Ga3AlBN5 (R3m, No. 160) | PET-MAD-S 1.6 (machine-learned potential) (remark: without LO-TO splitting) | highest optical phonon frequency at Γ: 1128 cm^-1
cesium azidotetrazolate (P212121, No. 19) | r2SCAN (remark: without LO-TO splitting) | highest optical phonon frequency at Γ: 2247 cm^-1
Zn2PCl2 (C2/m, No. 12) | PBEsol (remark: without LO-TO splitting) | highest optical phonon frequency at Γ: 439 cm^-1
Cd3WN4 (I-42m) | PBEsol (remark: without LO-TO splitting) | highest optical phonon frequency at Γ: 874 cm^-1
Co5Te8 (C2/m, No. 12) | PET-OMat-S (machine-learned potential) (remark: without LO-TO splitting) | highest optical phonon frequency at Γ: 229 cm^-1
Pt3Au6ZnHg2 (Cmm2, No. 35), +2% biaxial strain in the (100) plane, other dimensions held | PBEsol (remark: without LO-TO splitting) | highest optical phonon frequency at Γ: 161 cm^-1
HfZrPdZn (P4mm, No. 99) | PBEsol (remark: without LO-TO splitting) | highest optical phonon frequency at Γ: 183 cm^-1
InGa2BSb3P (Cm, No. 8) | PBEsol (remark: without LO-TO splitting) | highest optical phonon frequency at Γ: 583 cm^-1
tin(IV) oxide (Ibam, No. 72), at 6 GPa | PBEsol+D3(BJ) (remark: without LO-TO splitting) | highest optical phonon frequency at Γ: 677 cm^-1 [expt.: SnO2 (rutile, P42/mnm) at ambient pressure: highest zone-centre phonon 776 cm⁻¹ (single crystal, B2g, Raman)]
SrGeSSe (P4/mmm) | WC (remark: without LO-TO splitting) | highest optical phonon frequency at Γ: 276 cm^-1
ScInGa2Se6 (Imm2, No. 44) | MACE-MPA-0 (machine-learned potential) (remark: without LO-TO splitting) | highest optical phonon frequency at Γ: 268 cm^-1
MnCo3Pd2Ni2 (P-4m2, No. 115) | PET-OMat-S (machine-learned potential) (remark: without LO-TO splitting) | highest optical phonon frequency at Γ: 249 cm^-1
zinc selenite (P21/c, No. 14) | r2SCAN (remark: without LO-TO splitting) | highest optical phonon frequency at Γ: 841 cm^-1
YAuZn2Ge (I4mm, No. 107) | PBEsol (remark: without LO-TO splitting) | highest optical phonon frequency at Γ: 231 cm^-1
YZn2Si (Amm2, No. 38) | PBEsol (remark: without LO-TO splitting) | highest optical phonon frequency at Γ: 391 cm^-1
rock-salt ZrC (Fm-3m), +2% uniaxial strain along [111] | CHGNet 0.3.0 (machine-learned potential) (remark: without LO-TO splitting) | highest optical phonon frequency at Γ: 251 cm^-1 [expt.: unstrained ZrC (Fm-3m): zone-centre TO phonon 434 cm⁻¹ (zone-centre optical mode, TO and LO not distinguished)]
Sc2PBi (P63/mmc, No. 194), at 1.5 GPa | r2SCAN (remark: without LO-TO splitting) | highest optical phonon frequency at Γ: 309 cm^-1
Sc5Rh4Si10 (P4/mbm, No. 127) | r2SCAN (remark: has imaginary modes; without LO-TO splitting) | highest optical phonon frequency at Γ: 491 cm^-1
ordered PbHg0.5Zn0.5Se2 (Pm, No. 6) | PET-OMat-S (machine-learned potential) (remark: without LO-TO splitting) | highest optical phonon frequency at Γ: 187 cm^-1
MoCo4Pt (F-43m, No. 216) | PBEsol (remark: without LO-TO splitting) | highest optical phonon frequency at Γ: 421 cm^-1
Hf2ZrN2 (R-3m) | r2SCAN (remark: without LO-TO splitting) | highest optical phonon frequency at Γ: 497 cm^-1
defect chalcopyrite zinc gallium telluride | r2SCAN (remark: without LO-TO splitting) | highest optical phonon frequency at Γ: 213 cm^-1
ordered Mg0.5Cd0.25Zn0.25O (R-3m, No. 166) | PBEsol (remark: without LO-TO splitting) | highest optical phonon frequency at Γ: 596 cm^-1
Ta3ZrC4 (Pmmm, No. 47) | HSE06 (remark: without LO-TO splitting) | highest optical phonon frequency at Γ: 696 cm^-1
Mo4AlGeC2 (P-6m2, No. 187) | PBEsol (remark: without LO-TO splitting) | highest optical phonon frequency at Γ: 620 cm^-1
BAsO3 (P21/c, No. 14) | r²SCAN+rVV10 (remark: without LO-TO splitting) | highest optical phonon frequency at Γ: 1338 cm^-1
BeCd2S3 (P-3m1, No. 164) | r2SCAN (remark: without LO-TO splitting) | highest optical phonon frequency at Γ: 392 cm^-1
Ba2Au4GaGe3 (P-4m2, No. 115) | MACE-MPA-0 (machine-learned potential) (remark: without LO-TO splitting) | highest optical phonon frequency at Γ: 154 cm^-1
ordered Sn0.5Ge0.5O2 (I41md, No. 109) | r2SCAN (remark: without LO-TO splitting) | highest optical phonon frequency at Γ: 831 cm^-1
ZnNbF6 (P312), at 5 GPa | SevenNet-l3i5 (machine-learned potential) (remark: without LO-TO splitting) | highest optical phonon frequency at Γ: 601 cm^-1
KZn4AsP2 (R-3m, No. 166) | r2SCAN (remark: without LO-TO splitting) | highest optical phonon frequency at Γ: 324 cm^-1
LaGaTiO5 (C2/c, No. 15) | r2SCAN (remark: without LO-TO splitting) | highest optical phonon frequency at Γ: 822 cm^-1